Compound & Symmetry & Method & Calculated smallest valence-to-conduction band separation at the same k-point [eV] & measured \\
\hline
strontium pyrotantalate (Sr$_{2}$Ta$_{2}$O$_{7}$) & Cmcm, #63 & hybrid DFT (HSE06) & 4.43 & band gap 4.6 eV (powder) \\
As$_{2}$Te$_{2}$Se & R$\bar{3}$m, #166 & hybrid DFT (HSE06) & 0.90 & - \\